Simulation summary

r²SCAN with HSE06 band edges predicts that Ni2P on 4H-SiC(0001) (remark: this method failed its lab check) has an n-type barrier height of 1.56 eV and a p-type barrier height of 1.57 eV. r²SCAN+rVV10 with HSE06 band edges predicts that the HfTe2/ML MoTe2 junction (remark: this method failed a lab check: a barrier's change between two contacts, against spectra) has an n-type barrier height of 1.07 eV and a p-type barrier height of 0.304 eV. r²SCAN+rVV10 with HSE06 band edges gives Pm-3m RuAl(100) on Pnma BaCl2(100) (remark: this method failed a lab check: a barrier's change between two metals on one substrate) an n-type barrier height of 2.21 eV and a p-type barrier height of 4.04 eV. r²SCAN+rVV10 with HSE06 band edges predicts that monolayer ZrS3 on Au(111) (remark: this method failed a lab check: a barrier's change between two contacts, against spectra) has an n-type barrier height of 0.172 eV and a p-type barrier height of 1.852 eV. r²SCAN+rVV10 with HSE06 band edges predicts that Pm-3m YMg(110) on Fd-3m La2Hf2O7(110) (remark: this method failed a lab check: a barrier's change between two metals on one substrate) has an n-type barrier height of 1.34 eV and a p-type barrier height of 4.57 eV. r²SCAN+rVV10 with HSE06 band edges predicts that HfSe2(0001) covered by NbIr(101) (remark: this method failed a lab check: a barrier's change between two metals on one substrate) has an n-type barrier height of 0.17 eV and a p-type barrier height of 0.83 eV. r²SCAN with HSE06 band edges predicts that BAs(001) covered by Ag (remark: this method failed a lab check: a barrier's change between two contacts on one III–V crystal; this method failed a lab check: a barrier's change between two nitrides or other such compounds on Si or Ge) has an n-type barrier height of 1.50 eV and a p-type barrier height of 0.26 eV. r²SCAN+rVV10 with HSE06 band edges predicts that Cs2GeF6(110) covered by Tm(10-11), coincidence cell 2 (remark: this method failed a lab check: a barrier's change between two metals on one substrate; 4f levels left out) has an n-type barrier height of 0.547 eV and a p-type barrier height of 8.25 eV. r²SCAN+rVV10 with HSE06 band edges gives ScAl3N4(010) [wurtzite (11-20)] covered by Ti2O3(01-12) (remark: this method failed a lab check: a barrier's change between two metals on one substrate) an n-type barrier height of 1.51 eV and a p-type barrier height of 3.53 eV. r²SCAN+rVV10 with HSE06 band edges predicts that a Pd(111) coating on corundum-type Ga2O3(0001) has an n-type barrier height of 2.38 eV. When Pd on Ga2O3 (β) is measured, the Schottky barrier for electrons is 1.28 eV (single crystal, (010) face, 300 K, C-V). r²SCAN with HSE06 band edges gives 6H-SiC(000-1) covered by NiB (remark: this method failed its lab check) an n-type barrier height of 0.76 eV and a p-type barrier height of 2.15 eV. r²SCAN with HSE06 band edges predicts that InAs(100) covered by V3Pd (remark: this method failed its lab check) has an n-type barrier height of -0.30 eV and a p-type barrier height of 0.55 eV. r²SCAN+rVV10 with HSE06 band edges predicts that Zn(0001) on Ga2O3(11−20) (corundum structure) has an n-type barrier height of 0.26 eV. r²SCAN with HSE06 band edges gives diamond(111) covered by WIr (remark: this method failed its lab check) an n-type barrier height of 4.69 eV and a p-type barrier height of 0.61 eV. r²SCAN with HSE06 band edges gives Mg2Er on AlGaN2(0001) (remark: this method failed its lab check; 4f levels left out) an n-type barrier height of 1.91 eV and a p-type barrier height of 2.27 eV. r²SCAN+rVV10 with HSE06 band edges gives Ccce AuSn4(010) on P21/c HfO2(11-1) (remark: this method failed a lab check: a barrier's change between two metals on one substrate) an n-type barrier height of 1.58 eV and a p-type barrier height of 4.09 eV. r²SCAN with HSE06 band edges gives β-Ga2O3(100) covered by Rh3Se8 (remark: this method failed its lab check) an n-type barrier height of 1.01 eV and a p-type barrier height of 3.17 eV. r²SCAN with hybrid band edges predicts that an a-Al0.5P0.5O1.71N0.19/GaN gate stack (remark: a learned potential made the glass; this method failed a lab check: barrier for electrons) has a ΔE_c (barrier for electrons) of 3.89 eV. r²SCAN with HSE06 band edges predicts that N-terminated diamond(100) covered by α-FeSi2 (remark: this method failed its lab check) has an n-type barrier height of 2.83 eV and a p-type barrier height of 2.47 eV. r²SCAN with HSE06 band edges predicts that GaN(000-1) covered by IrGa (remark: this method failed its lab check) has an n-type barrier height of 1.21 eV and a p-type barrier height of 1.94 eV. r²SCAN+rVV10 with HSE06 band edges gives AgInTe2(001) covered by HfH2(101) (remark: this method failed a lab check: a barrier's change between two metals on one substrate) an n-type barrier height of 0.625 eV and a p-type barrier height of 0.172 eV. r²SCAN with hybrid band edges gives an a-Zr0.7Nb0.3O2.15/SiGe3 gate stack (remark: a learned potential made the glass; this method failed its lab check) a ΔE_c (barrier for electrons) of 1.269 eV and a ΔE_v (barrier for holes) of 2.968 eV. r²SCAN with HSE06 band edges predicts that BeTe(001) covered by TiSi2 (remark: this method failed a lab check: a barrier's change between two contacts on one III–V crystal; this method failed a lab check: a barrier's change between two nitrides or other such compounds on Si or Ge) has an n-type barrier height of 1.55 eV and a p-type barrier height of 0.862 eV. r²SCAN with HSE06 band edges gives Ga2AsSb(001) covered by V2Ga5 (remark: this method failed its lab check) an n-type barrier height of 0.19 eV and a p-type barrier height of 0.22 eV. r²SCAN+rVV10 with HSE06 band edges predicts that ScNiSb(110) covered by NbAs(101) (remark: this method failed a lab check: a barrier's change between two metals on one substrate) has an n-type barrier height of 0.324 eV and a p-type barrier height of 0.0363 eV. r²SCAN with hybrid band edges predicts that amorphous Y0.7Ga0.3O1.5 on Ge (remark: a learned potential made the glass; this method failed its lab check) has a ΔE_c (barrier for electrons) of 1.991 eV and a ΔE_v (barrier for holes) of 2.923 eV. r²SCAN with HSE06 band edges gives AlN(10-10) covered by MnAlGe (remark: this method failed its lab check) an n-type barrier height of 2.44 eV and a p-type barrier height of 3.16 eV. r²SCAN with HSE06 band edges gives AlAs(001) covered by Er (remark: this method failed a lab check: a barrier's change between two contacts on one III–V crystal; this method failed a lab check: a barrier's change between two nitrides or other such compounds on Si or Ge; 4f levels left out) an n-type barrier height of 0.25 eV and a p-type barrier height of 1.74 eV. r²SCAN with HSE06 band edges predicts that Ru on BAs(001) (remark: this method failed a lab check: a barrier's change between two contacts on one III–V crystal; this method failed a lab check: a barrier's change between two nitrides or other such compounds on Si or Ge) has an n-type barrier height of 1.28 eV and a p-type barrier height of 0.477 eV. r²SCAN+rVV10 with HSE06 band edges gives HgCdTe2(001) [zincblende (100)] covered by Ti(10-10) (remark: this method failed a lab check: a barrier's change between two metals on one substrate) an n-type barrier height of 0.0219 eV and a p-type barrier height of 0.411 eV. r²SCAN+rVV10 with HSE06 band edges predicts that monolayer phosphorene on Ca2N (remark: the sheet didn't stay whole; this method failed a lab check: a barrier's change between two contacts, against spectra) has an n-type barrier height of 0.338 eV and a p-type barrier height of 1.179 eV. r²SCAN with HSE06 band edges predicts that GaN(10-10) covered by Hf5Si3 (remark: this method failed its lab check) has an n-type barrier height of 0.87 eV and a p-type barrier height of 2.29 eV.